DFT results

r²SCAN, harmonic, at constant volume run on Ba2Sc2O5 in Ima2, orthorhombic finished: harmonic heat capacity at 298 K by r2SCAN = 187.2 J/(mol K)
PBEsol+DMFT run on Y4Ru2Ag, (0001) film, about 8 Å thick (on the ordered crystal's own axes) finished: electronic heat capacity coefficient γ = 8.484 mJ/(mol K²)
PBEsol+DMFT run on Cr2Pd2C, (10-11) slab, around 7 Å in thickness, indices relative to the ordered structure's axes, outermost Cr exchanged for Ti finished: electronic heat capacity coefficient γ = 10.835 mJ/(mol K²)
PBEsol+DMFT run on HfZrV2Se8 in P2/m, monoclinic, at 2 GPa finished: electronic heat capacity coefficient γ = 49.42 mJ/(mol K²)
DFT-r2SCAN run on Ti2Ge in P4/nmm, tetragonal finished: energy above hull = 25 meV/atom, cohesive energy = 5.06 eV/atom, states at Fermi level = 0.66 per eV per atom, unenhanced Sommerfeld coefficient = 4.65 mJ/(mol K²), density = 5.70 g/cm³
DFT-r2SCAN run on CaNiPdSi2 in I-4m2, tetragonal finished: energy above hull = 30 meV/atom, cohesive energy = 4.74 eV/atom, states at Fermi level = 0.53 per eV per atom, unenhanced Sommerfeld coefficient = 6.30 mJ/(mol K²), density = 5.33 g/cm³
DFT-r2SCAN run on Pt6CuSn in P4/mmm, tetragonal finished: energy above hull = 37 meV/atom, cohesive energy = 5.39 eV/atom, states at Fermi level = 0.98 per eV per atom, unenhanced Sommerfeld coefficient = 18.48 mJ/(mol K²), density = 18.28 g/cm³, formation energy with spin-orbit coupling = -0.205 eV/atom
DFT-r2SCAN run on Sc6GeSb2Se3 in C2/m, monoclinic finished: energy above hull = 33 meV/atom, cohesive energy = 4.85 eV/atom, states at Fermi level = 0.35 per eV per atom, unenhanced Sommerfeld coefficient = 9.8 mJ/(mol K²), density = 5.11 g/cm³, formation energy with spin-orbit coupling = -1.453 eV/atom